DFT results

r2SCAN run on Ba5Zr2N6 [#2] finished: E above hull = 8 meV/atom, crystal binding energy relative to isolated atoms = 5.05 eV/atom, density = 5.58 g/cm^3
r2SCAN run on spinel CdCr2Se4 [Fd-3m] finished: E above hull = 0.0 meV/atom, crystal binding energy relative to isolated atoms = 3.43 eV/atom, density = 5.60 g/cm^3 [expt.: density = 5.675 g/cm³ (spinel, 298 K)]
r2SCAN+rVV10 run on NH4InCl3 [#1] finished: E above hull = 17 meV/atom, crystal binding energy relative to isolated atoms = 3.19 eV/atom, density = 2.54 g/cm^3
r2SCAN+rVV10 run on AgAl5Te8 [#216] finished: E above hull = 68 meV/atom, crystal binding energy relative to isolated atoms = 3.42 eV/atom, density = 5.37 g/cm^3, ΔEf with SOC = -0.414 eV/atom
r2SCAN+rVV10 run on LiTl2MgCl5 [#36] finished: E above hull = 29 meV/atom, crystal binding energy relative to isolated atoms = 3.37 eV/atom, density = 4.52 g/cm^3, ΔEf with SOC = -1.701 eV/atom
r2SCAN+rVV10 run on C8H10N6O5 [#4] finished: E above hull = 392 meV/atom, crystal binding energy relative to isolated atoms = 4.62 eV/atom, density = 1.62 g/cm^3
r2SCAN+U run on Ca2TaVO6 [#2] finished: E above hull = 14 meV/atom, density = 5.79 g/cm^3, ΔEf with SOC = -3.226 eV/atom
r2SCAN run on CuMo2O7 [#13] finished: E above hull = 54 meV/atom, crystal binding energy relative to isolated atoms = 5.27 eV/atom, density = 4.01 g/cm^3
r2SCAN run on Li2Sn(OH)6 [#14] finished: E above hull = 0.0 meV/atom, crystal binding energy relative to isolated atoms = 3.98 eV/atom, density = 3.07 g/cm^3, ΔEf with SOC = -1.478 eV/atom
r2SCAN run on BiInF4 [I41/amd] finished: E above hull = 205 meV/atom, crystal binding energy relative to isolated atoms = 3.61 eV/atom, density = 6.43 g/cm^3, ΔEf with SOC = -2.140 eV/atom
r2SCAN+rVV10 run on C13H14BrNO3 [#5] finished: E above hull = 235 meV/atom, crystal binding energy relative to isolated atoms = 4.84 eV/atom, density = 1.69 g/cm^3
r2SCAN run on Li2YScSe4 [P2/m] finished: E above hull = 10 meV/atom, crystal binding energy relative to isolated atoms = 4.56 eV/atom, density = 4.39 g/cm^3